Calculated properties

* B$_{4}$CTa$_{3}$ [P6$_{3}$/mmc], compare: mixture: BEEF-vdW energy of formation ΔE$_{f}$ at the BEEF-vdW level -0.649 eV atom⁻¹, standard deviation σ$_{BEEF}$ of the formation energy E$_{f}$ 0.122 eV atom⁻¹, spread in the energy relative to the mixture of competing phases 29 meV atom⁻¹, ensemble probability of stability against decomposition into its competing phases 26 %
* Be$_{2}$HSi$_{3}$Th$_{3}$ [P-62m], compare: mixture: BEEF-vdW energy of formation ΔE$_{f}$ at the BEEF-vdW level -0.582 eV atom⁻¹, standard deviation σ$_{BEEF}$ of the formation energy E$_{f}$ 0.080 eV atom⁻¹, spread in the energy relative to the mixture of competing phases 38 meV atom⁻¹, ensemble probability of stability against decomposition into its competing phases 4 %
* WNiP [P-62m], compare: mixture: BEEF-vdW energy of formation ΔE$_{f}$ at the BEEF-vdW level -0.318 eV atom⁻¹, standard deviation σ$_{BEEF}$ of the formation energy E$_{f}$ 0.158 eV atom⁻¹, spread in the energy relative to the mixture of competing phases 90 meV atom⁻¹, ensemble probability of stability against decomposition into its competing phases 37 %